Computed values

Q: What does LDA give for WC-type TaC (P-6m2) (remark: without LO-TO splitting)?
A: The maximum zone-center phonon frequency (no LO-TO splitting) is 529 1/cm.

Task: estimate the r2SCANh result for Al2Ca3Ge3O12 garnet (remark: without LO-TO splitting).
Answer: maximum zone-center phonon frequency (no LO-TO splitting) 860 1/cm

Q: What does r2SCAN+D3(BJ) give for tetragonal CHN (at a pressure of 1.5 GPa) (remark: without LO-TO splitting)?
A: The maximum zone-center phonon frequency (no LO-TO splitting) is 3192 1/cm.

Task: estimate the PBEsol result for Ta2NbO6 (P42/mnm) (remark: without LO-TO splitting).
Answer: maximum zone-center phonon frequency (no LO-TO splitting) 785 1/cm

Task: estimate the rev-vdW-DF2 result for H4GeNBr3 (R3) (remark: doubtful: it relaxed to a cell whose proportions differ from the given one's by over 8%; without LO-TO splitting).
Answer: maximum zone-center phonon frequency (no LO-TO splitting) 3242 1/cm

Q: What does r²SCAN give for PdNiP (P-62m) (remark: without LO-TO splitting)?
A: The maximum zone-center phonon frequency (no LO-TO splitting) is 336 1/cm.

Task: estimate the LDA+U result for K2TiTeO6 (Fm-3m) (on the lattice of K2HfTeO6) (remark: without LO-TO splitting).
Answer: maximum zone-center phonon frequency (no LO-TO splitting) 739 1/cm

Q: What does r2SCAN+U give for BaFe2Nb2O9 (Fmm2, no. 42) (remark: has imaginary modes; without LO-TO splitting)?
A: The maximum zone-center phonon frequency (no LO-TO splitting) is 966 1/cm.